Simulation summary

Calculations on K₂U₃O₈(IO₃)₄ (space group P1̄) with r2SCAN yield a unit cell volume (Z = 1) of 485.8 Å³.

Calculations on LaSnTe (space group I4/mmm) with PBE yield a unit cell volume (12 atoms) of 379.6 Å³ and a volume per atom of 31.63 Å³.